Simulation summary

| Compound | Symmetry | Functional | Excess of the minimum direct energy gap over E_g (DFT, TASK functional) [eV] |
|---|---|---|---|
| copper aluminum tantalum nitride CuAl2TaN4 | P-3m1 | TASK | 0.16 |